Calculated properties

With PBEsol, we obtain for CsKGa2S4 in I422 a conventional cell volume of 400.7 Å³ and a number of atoms in the cell of 16.